Calculated properties

| formula | symmetry | system | method | result |
|---|---|---|---|---|
| CdBeTe2 | Pmc21 | (010) surface, ending in Cd over Te, from the bulk band edges | HSE06 | VBM depth below vacuum 5.31 eV |
| MgMnO(PO$_{4}$) | Cc | - | r2SCAN+U | highest spin moment in any atom-centred sphere 3.30 Bohr magnetons; ΔE (lowest non-altermagnetic order minus lowest altermagnetic order) -15 meV per magnetic atom |